DFT results

Ba2Au4ZnSi3 (P-4m2, #115)
functional: r2SCAN
remark: metallic, and in good metals electrons carry most of the heat
bulk over shear modulus: 2.32
longitudinal sound speed: 3.69 km/s
transverse sound speed: 1.93 km/s
mean sound speed: 2.16 km/s
Debye temperature: 231 K
minimum lattice thermal conductivity: 0.54 W/(m K)